Q: What does r2SCAN+rVV10 give for KIBr2Cl2 [I4cm, #108]?
A: The density ρ is 3.32 g/cm^3, the decomposition energy ΔE_d (compound minus competing phases) is 2 meV atom⁻¹ and the atomisation energy per atom is 2.21 eV/atom.